DFT results

Compound, Symmetry, Theory, Computed energy gap [eV]
PuCm6O12, R-3, HSE06, 0.00
CsLiAg4Bi2, P3m1, HSE06, 0.00
Cs2Ni2PdS4, Fmmm, HSE06, 2.29
Ti2CoIr2PdAl2, P-4m2, r²SCAN, 0.00